Calculations on Zr2PtS6 [P-3m1] (+2% uniaxial strain along [1-100]) with r²SCAN+D3(BJ) yield a softest optical mode frequency at q = 0 (negative if unstable) of 26.78 1/cm.
With DFT (r2SCAN), we obtain for monoclinic Sr2CaLaO4 [P2/m, no. 10] a density of states at the Fermi energy of 0.21 per eV per atom.
With r²SCAN+D3(BJ), we obtain for monoclinic TiNbSe4 [P2/m, no. 10] ((001) in-plane biaxial strain of +1%) a density of states N(E) averaged over approximately EF ± 0.2 eV of 0.480 states/eV per atom, a strain energy per atom of 1.952 meV atom⁻¹ and a mean in-plane stress σ∥ (positive = tensile) of 1.428 GPa.
With DFT (r2SCAN), we obtain for monoclinic Pd3Pt2In2 [C2/m, no. 12] a colour parameter L* of 80, an a* of 1, a b* (CIELAB color) of 5 and a CIELAB chroma C* of 5.
With r²SCAN+SOC, we obtain for lead incorporated on the aluminum sublattice (Pb_Al) (next to 2 Al and 6 Au) in monoclinic La2Au7Al3 [P2/m, no. 10] (1/6 substitution) a density of states N(E) averaged over approximately EF ± 0.4 eV of 0.409 states/eV per atom.
Calculations on tetragonal HfCuGeSi [P4/nmm, no. 129] with HSEsol yield a cell volume per atom of 15.3 Å³/atom.
With DFT (r2SCAN), we obtain for La3Ni3Ge2 [Cmcm] a density of states at the Fermi energy of 0.63 per eV per atom.
With DFT (r2SCAN), we obtain for tetragonal CaEuPb2 [P4/mmm, no. 123] an interband contribution to ε2 at 0.5 eV of 68, an interband contribution to ε2 at 0.75 eV of 54, an interband contribution to ε2 at 1 eV of 28, an interband contribution to ε2 at 1.25 eV of 18, an interband contribution to ε2 at 1.5 eV of 16 and an interband contribution to ε2 at 2 eV of 9.7.